Computed values

## Hf-Zr-Ti compound Hf6ZrTi2 in #191
PET-OMAD-S (machine-learned potential) results
unit cell volume (Z = 1): 185.4 Å³

## potassium thallium silver sulfide KTlAg2S2 in #6
r2SCAN+rVV10 results
unit cell volume: 152.5 Å³
number of atoms in the cell: 6
volume per atom: 25.41 Å³

## C16H11IO in #1
r2SCAN+D4 results
unit cell volume (29 atoms): 318.8 Å³
volume per atom: 10.99 Å³

## Au3Ag in Pmm2
EAM (force field) results
unit cell volume: 67.56 Å³
number of formula units Z: 1

## La-Zn-Ag-Pb compound La10ZnAgPb6 in #162
HISS results
unit cell volume (18 atoms): 587.4 Å³
volume per atom: 32.63 Å³

## sodium cobalt oxide NaCoO2 in #164
MACE-MPA-0+D3(BJ) (machine-learned potential) results
unit cell volume: 38.53 Å³
number of formula units Z: 1
volume per atom: 9.632 Å³

## zinc indium tin phosphide ZnIn2SnP4 in #82
r2SCAN+rVV10 results
unit cell volume: 381.9 Å³
number of atoms in the cell: 16
volume per atom: 23.87 Å³

## Ce-Ni-Cu compound CeNi4Cu in #187
r²SCAN results
unit cell volume: 81.72 Å³
number of formula units Z: 1

## cadmium oxide CdO in #216
GGA-PBEsol results
unit cell volume: 130.6 Å³
number of formula units Z: 4

## indium gallium phosphide InGaP2 in #156
r²SCAN results
unit cell volume: 92.22 Å³
number of atoms in the cell: 4

## magnesium cadmium sulfide MgCdS2 in #26
HSEsol results
unit cell volume (8 atoms): 187.4 Å³

## Nb-W compound NbW4 in #166
r2SCAN+rVV10 results
unit cell volume (hexagonal axes, Z = 3): 241.8 Å³
volume per atom: 16.12 Å³

## Rh-Pt-Pd compound RhPt8Pd2 in #12
GGA-PBEsol results
unit cell volume: 325.2 Å³
number of formula units Z: 2

## GeSi5 in #11
PET-MAD-S 1.6 (machine-learned potential) results
unit cell volume: 246.6 Å³
number of atoms in the cell: 12

## indium yttrium aluminum nitride InY2AlN4 in #115
SevenNet-l3i5+D3(BJ) (machine-learned potential) results
unit cell volume: 119.3 Å³
number of formula units Z: 1
volume per atom: 14.92 Å³

## Mg-Sc-In compound MgSc2In in #47
HSE12s results
unit cell volume: 91.36 Å³
number of formula units Z: 1

## Sc-Ag-Zn compound Sc2AgZn in #225
r²SCAN results
unit cell volume: 308.5 Å³
number of atoms in the cell: 16

## scandium yttrium gallium nitride ScY2GaN4 in #166
GGA-PBEsol results
unit cell volume (hexagonal axes): 294.0 Å³
number of atoms in the cell: 24

## V-Cr-Fe compound V4Cr3Fe in #123
r²SCAN results
unit cell volume (Z = 1): 100.9 Å³
volume per atom: 12.61 Å³

## Li8Co7IrC32O32 in #215
r²SCAN results
unit cell volume: 1392 Å³
number of formula units Z: 1
volume per atom: 17.40 Å³

## SnGe4Te4Se in #160
HSE06+D3 results
unit cell volume (hexagonal axes, 30 atoms): 786.9 Å³

## Sb2S2Se in R-3m
LDA results
unit cell volume (hexagonal axes): 355.9 Å³
number of atoms in the cell: 15
volume per atom: 23.73 Å³

## K2ZrBr2Cl4 in C2/m
r2SCAN+rVV10 results
unit cell volume: 522.9 Å³
number of formula units Z: 2

## Zr-Ta-In compound Zr3Ta3In2 in #107
r²SCAN results
unit cell volume (16 atoms): 329.7 Å³
volume per atom: 20.60 Å³

## MgZn3STe3 in #38
optPBE-vdW results
unit cell volume: 457.1 Å³
number of atoms in the cell: 16

## scandium copper lead phosphide ScCu2PbP2 in #164
r²SCAN results
unit cell volume (6 atoms): 106.4 Å³
volume per atom: 17.74 Å³

## LiRuBrF5 in P4/n
r2SCAN+rVV10 results
unit cell volume: 252.8 Å³
number of atoms in the cell: 16

## silver selenide AgSe in #216
GGA-PBEsol results
unit cell volume (Z = 4): 199.3 Å³
volume per atom: 24.92 Å³

## LaIn3B4O12 in #155
SevenNet-l3i5 (machine-learned potential) results
unit cell volume (hexagonal axes, 60 atoms): 716.4 Å³

## C3H7ClOSn in #14
r2SCAN+rVV10 results
unit cell volume (52 atoms): 573.6 Å³
volume per atom: 11.03 Å³

## NiBiTe in P3m1
r²SCAN results
unit cell volume (3 atoms): 72.70 Å³
volume per atom: 24.23 Å³

## NbZr2GeO8 in #25
GGA-PBEsol results
unit cell volume (Z = 1): 129.4 Å³